[r2SCAN+rVV10] Cr2PdTe6 (P-31m): size of the spin moment per chromium atom with spin-orbit interaction included = 3.06 Bohr magnetons
[HSE06 hybrid DFT] (10-1) FeCaO2Cl surface (C2/m), top layer Cl, then FeO2, from the bulk band edges: surface ionization potential (IP) = 7.01 eV
[rev-vdW-DF2] Rb2Te5 (C2/m), neutral Rb interstitial, 28-atom cell, Rb-rich (remark: doubtful): formation enthalpy = -0.03 eV
[r2SCAN meta-GGA] ordered Ga0.625Al0.375As0.125Sb0.875 (Pmm2), Si on the Al site (site 2 of 3), substitution level 1/6 (remark: doubtful): substitutional energy = 1.30 eV
[r2SCAN meta-GGA] LaCaSrSbO6 (Pc): first-order pressure coefficient of the electronic gap = 62.6 meV/GPa, calculated derivative of the band gap with respect to ln V = -8.26 eV, calculated derivative of the smallest direct gap with respect to ln V = -8.25 eV, bulk modulus = 132 GPa
[r2SCAN meta-GGA] Pt4PdMo (C2/m): ε″ (interband, 0.5 eV) = 138, ε″ (interband, 0.75 eV) = 79, ε″ (interband, 1 eV) = 64, ε″ (interband, 1.25 eV) = 55, ε″ (interband, 1.5 eV) = 50, ε″ (interband, 2 eV) = 43
[r2SCAN meta-GGA] CaSc2O4 (calcium scandate) (Cmce), (100) slab (remark: may be polar): surface energy per unit area = 2.31 J m⁻²
[HSE12] PtCo3N (Pm-3m), ε_biax = +2% in the (001) plane: largest single-site spin moment (m_max) = 2.134 Bohr magnetons